DFT results

Crystal, Symmetry, Theory, Remark, Result
BaY2PdO5, P4/mbm, r2SCAN, -, unit cell volume (Z = 2) 249.5 Å³; volume per atom 13.86 Å³
Ir2Pt2GeSi3, Pm, revPBE, -, conventional cell volume 123.3 Å³; number of atoms in the cell 8; volume per atom 15.42 Å³
Be5NiCo2, P4/mmm, r2SCAN, -, unit cell volume 67.12 Å³; number of atoms in the cell 8
sulphur trioxide, P6322, PET-OMat-S (machine-learned potential), -, unit cell volume 61.96 Å³; number of formula units Z 2; volume per atom 7.745 Å³
AlMgK2Ge2, P-4m2, PBEsol, -, unit cell volume 157.5 Å³; number of formula units Z 1
spinel iron chromium sulfide, Fd-3m, PBE, -, volume of the conventional unit cell 969.4 Å³; number of atoms in the cell 56
Cs2KLaH6, Fm-3m, HSE06, -, unit cell volume 1000 Å³; number of formula units Z 4
Cu5Y2Ba4LiO14, Fmm2, r2SCAN, -, unit-cell volume 1372 Å³; number of atoms in the cell 104
terbium trihydride, Pmmn, r2SCAN, -, unit cell volume 71.44 Å³; number of atoms in the cell 8; volume per atom 8.930 Å³
SnCu2Tl2Te4, Ibam, r2SCAN+rVV10, -, unit-cell volume 1071 Å³; number of formula units Z 4
Sr2Nb2O7, Cmc21, HSE06, -, unit cell volume (Z = 4) 610.3 Å³
Fe2AlSi, Fm-3m, PET-OMat-S (machine-learned potential), -, unit-cell volume 176.0 Å³; number of atoms in the cell 16; volume per atom 11.00 Å³
IrHfNd, P4/nmm, r2SCAN, -, unit cell volume (6 atoms) 143.4 Å³
greenockite (cadmium sulphide), -, HSE06, -, unit cell volume (Z = 2) 102.0 Å³; volume per atom 25.50 Å³
Sn4Ba8S15, Pca21, r2SCANh, -, conventional cell volume (216 atoms) 6353 Å³
GaAl2PAs2, Imm2, PET-OMat-S (machine-learned potential), -, cell volume (12 atoms) 271.8 Å³
ordered TiSi0.5Ge0.5, Cmmm, MACE-MPA-0 (machine-learned potential), -, unit-cell volume (8 atoms) 122.6 Å³
Ti2ZrSe5Te, P3m1, optPBE-vdW, -, unit cell volume 226.3 Å³; number of atoms in the cell 9
Al5Ir3, P2/m, PET-MAD-S 1.6 (machine-learned potential), -, unit cell volume (Z = 1) 124.7 Å³
Sn3GeSi8, C2, LDA, doubtful: it relaxed to a cell whose proportions differ from the given one's by over 8%, volume of the unit cell 553.9 Å³; number of formula units Z 2; volume per atom 23.08 Å³
PtTiGe, P-62m, PET-MAD-S 1.6 (machine-learned potential), -, unit cell volume 142.1 Å³; number of atoms in the cell 9
ZnRuMg, Imma, PET-OMat-S (machine-learned potential), -, unit cell volume 193.0 Å³; number of formula units Z 4
HgNiF3, Pm-3m, MACE-MPA-0 (machine-learned potential), -, unit-cell volume 67.48 Å³; number of atoms in the cell 5
Zr4CBi4, I4/mmm, PBEsol, -, volume of the conventional unit cell (Z = 2) 566.6 Å³